Computed values

1. UHSe [No. 187]: r²SCAN site moments (U) 2.26 μB, site moments (Se) -0.04 μB
2. VCoNi₁₄ [No. 38]: r²SCAN site moments (V) -0.98 μB, site moments (Co) 1.74 μB
3. K₂CuF₄ [No. 64]: r²SCAN site moments (Cu) 0.76 μB
4. VRu₃Ir [No. 11]: r²SCAN site moments (V) 0.57 μB, site moments (Ir) -0.04 μB
5. Ba2YPdO6 [Fm-3m]: r²SCAN site moments (Pd) 0.31 μB, site moments (O) 0.10 μB
6. Zn₂VO₄ [No. 12]: r2SCAN+U site moments (V) 0.82 μB
7. TiV₃Se₈ [No. 166]: r2SCAN+rVV10 site moments (Ti) 0.17 μB, site moments (V) 1.27 μB
8. ZnCr₂Te₄ [No. 227]: r2SCAN+rVV10 site moments (Cr) 3.11 μB, site moments (Te) -0.11 μB
9. NiPd [No. 51]: r²SCAN site moments (Ni) 0.99 μB, site moments (Pd) 0.27 μB
10. Fr2RbPuCl6 [Fm-3m]: r2SCAN+U site moments (Pu) 4.70 μB
11. NbRhSb [No. 216]: r²SCAN site moments (Nb) 0.69 μB, site moments (Rh) 0.05 μB
12. Ca₂CuF₆ [No. 136]: r2SCAN+U site moments (Cu) 0.83 μB